According to DFT (r2SCAN), Mo₃Cr₅ (space group Cmmm, No. 65) has an electrons per atom (filled shells, Mo 4d) of 5.2, a band centre from the Fermi level (filled shells, Mo 4d) of -2.98 eV, an electrons per atom (filled shells, Cr 3d) of 5.0 and a band centre from the Fermi level (filled shells, Cr 3d) of -2.47 eV.
According to DFT (r2SCAN), GdAl₂₂O₃₄ (space group P1̄, No. 2) has an energy above hull of 62 meV/atom, a cohesive energy of 6.40 eV/atom and a density of 3.53 g/cm³.
According to DFT (r2SCAN), Ce2NiPuS5 (space group Cmc21) has a magnetic moment of 0.67 μB/atom.
According to DFT (r2SCAN), Ni5Pt2Sb (space group Fmmm) has a site moments (Pt) of 0.18 μB.
According to DFT (r2SCAN), Ta₂V₃Mn (space group P6₃/mmc, No. 194) has a shear modulus of 95 GPa and a Young's modulus of 251 GPa.
According to r2SCAN+rVV10, ZnTiNb₂O₈ (space group C2/c, No. 15) has a density of 5.40 g/cm³, an energy above competing phases of 3 meV/atom and a cohesive energy of 6.44 eV/atom.
At the hybrid DFT (HSE06) level, the (010) surface of RbNaTiO3 (space group C2/c) (ending in Rb over O, from the bulk band edges) shows a surface ionization energy of 4.29 eV.
At the r2SCAN+rVV10 with HSE06 band edges level, the P4/nmm LaOCl(001)/Pnnm In₄Se₃(010) interface shows a valence offset (film less substrate) of -2.88 eV and a conduction offset (film less substrate) of 2.10 eV.
At the DFT (r2SCAN) level, a (331)-oriented fcc Ni surface shows a surface energy of 2.46 J/m2. Measurements on Ni (Fm-3m) find a mean surface energy of 2.28 J/m² (crystal-vapor).
At the DFT (r2SCAN) level, MgAu₆In (space group I4/mmm, No. 139) shows a states at the Fermi level per eV per atom of its element (Au 5d) of 0.088, a states at the Fermi level per eV per atom of its element (In 5s) of 0.15 and a states at the Fermi level per eV per atom of its element (In 5p) of 0.48.
At the DFT (r2SCAN) level, NaHoP₂O₇ (space group P2₁/c, No. 14) shows a hole mass (along b) of 4.7 m_e and a hole mass (at 20° from the normal to the bc plane) of 23 m_e.
At the DFT (r2SCAN) level, Fe₈Co₂Ga (space group C2/m, No. 12) shows a states at the Fermi level of 0.45 per eV per atom.
According to DFT (r2SCAN), YZn₁₁ (space group Pm3̄m, No. 221) has a density of 7.19 g/cm³, an energy above competing phases of -3 meV/atom, a cohesive energy of 1.92 eV/atom and a states at Fermi level of 0.22 per eV per atom.
According to DFT (r2SCAN), BaCa2S3 (space group P-3m1) has an electron effective mass of 0.45 m_e.
At the DFT (r2SCAN) level, Hf3N2 (space group R3m) shows a plasma frequency of 3.24 eV, a rms Fermi velocity of 3.47 ×10⁵ m/s, a resistivity times mean free path of 17.6 ×10⁻¹⁶ Ω m², a lowest plasma frequency of 2.96 eV, a highest plasma frequency of 3.75 eV and a resistivity times mean free path along best axis of 12.6 ×10⁻¹⁶ Ω m².
According to DFT (PBEsol), SrFe₂SiP (space group I4mm, No. 107) (lattice parameters set to CaFe₂SiP values) (remark: without LO-TO splitting) has a highest zone-center phonon of 453 cm-1.
At the r2SCAN+rVV10 level, Sr₄La₂Sb₃O₂ (space group I4/mmm, No. 139) shows a volume of 29.0 Å³/atom.
According to DFT (r2SCAN), Sc8Se (space group P-62m) has a formation energy of -0.40 eV/atom.
According to DFT (r2SCAN), DyNiSb (space group F-43m) (at 600 K) has a frequency below which heat is carried (50%) of 71 cm-1 and a frequency below which heat is carried (90%) of 143 cm-1.
According to DFT (r2SCAN), Sr₂NiCu₃Ge₄ (space group P4̄m2, No. 115) has a shear modulus of 39.8 GPa, a Young's modulus of 103 GPa, a Poisson ratio of 0.29, a density of 6.54 g/cm³, a hydrostatic bulk modulus of 82.2 GPa and a universal anisotropy index of 0.14.
At the DFT (r2SCAN) level, YSc₂InC (space group P4/mmm, No. 123) shows an electrons per atom (filled shells, Y 4d) of 2.1, an electrons per atom (filled shells, Sc 3d) of 1.7, a band centre from the Fermi level (filled shells, Sc 3d) of -1.75 eV, an electrons per atom (filled shells, In 5s) of 1.2, a band centre from the Fermi level (filled shells, In 5s) of -5.56 eV and an electrons per atom (filled shells, In 5p) of 2.8.
At the DFT (r2SCAN) level, Ta2GaC MAX phase (space group P63/mmc) (-1.2% uniaxial strain along [1-100]) shows a lowest optical phonon at the zone centre (negative if imaginary) of 63.44 cm⁻¹.
At the DFT (r2SCAN) level, CdH₂P₂O₇ (space group C2/c, No. 15) shows a bulk over shear modulus of 2.07, a longitudinal sound speed of 5.20 km/s, a transverse sound speed of 2.82 km/s, a mean sound speed of 3.14 km/s, a Debye temperature of 416 K and a minimum lattice thermal conductivity of 1.2 W/(m K).
At the HSE06 + spin-orbit coupling level, electrons in CaH4P2O8 (space group P-1) shows a Seebeck coefficient at 900 K (doping 1e+18 per cm³) of -549 μV/K, a Seebeck coefficient at 900 K (doping 1e+19 per cm³) of -352 μV/K and a Seebeck coefficient at 900 K (doping 1e+20 per cm³) of -168 μV/K.
According to DFT (PBEsol), Na2Li2CaP2 (space group R-3m) has an elastic constant C13 of 21.33 GPa, an elastic constant C33 of 51.22 GPa, an elastic constant C44 of 28.44 GPa, a Poisson's ratio (Hill average) of 0.200, a longitudinal speed of sound in a polycrystal of 6.207 km/s and a transverse speed of sound in a polycrystal of 3.800 km/s.
According to DFT (r2SCAN), Sc₅PdAg₄ (space group P4/mmm, No. 123) (remark: metallic, and in good metals electrons carry most of the heat) has a bulk over shear modulus of 2.71, a longitudinal sound speed of 4.66 km/s, a transverse sound speed of 2.32 km/s, a mean sound speed of 2.60 km/s, a Debye temperature of 288 K and a minimum lattice thermal conductivity of 0.71 W/(m K).
At the BEEF-vdW level, Hf substituting for Ta in TaMoCo5Pt (space group Amm2) (1 in 4) shows a density of states within about 0.4 eV of the Fermi level of 0.893 states/eV per atom, a spin polarisation near the Fermi level of -14.60 %, a net spin moment of the cell of 8.892 μB and a largest spin moment on one atom of 0.648 μB.
According to r2SCAN+U+rVV10 shifted to the HSE06 gap, CsRb₂CoCl₅ (space group I4/mcm, No. 140) has a refractive index at long wavelengths of 1.64, an electronic permittivity of 2.68, a refractive index at 589 nm of 1.66, a birefringence at long wavelengths of 0.010, a birefringence at 589 nm of 0.011 and a Abbe number of 46.
At the RS-DDH level, LuScCu₂O₂Se₂ (space group P4mm, No. 99) ([110] axis strained uniaxially by -3%) shows a calculated smallest direct gap of 2.121 eV and a median energy of the optical transitions of 6.095 eV.
According to r2SCAN+U, Zn₃V₉O₁₆ (space group C2, No. 5) has an energy above hull of 6 meV/atom and a density of 5.06 g/cm³.
At the r2SCAN+rVV10 level, Ge₃S₂Cl₂ (space group C2/m, No. 12) shows an exfoliation energy of 24.2 meV/Å², an exfoliation energy of 97 meV/atom, a layer ionisation energy of 5.52 eV and a layer electron affinity of 3.71 eV.
At the DFT (PBEsol) level, La₄NiPt₃Sn₂ (space group Cm, No. 8) shows a reflectance at 589 nm of 51.57 %, a refractive index at 589 nm of 2.995, an extinction coefficient at 589 nm of 2.962, a refractive index at 193 nm of 1.156 and an extinction coefficient at 193 nm of 2.132.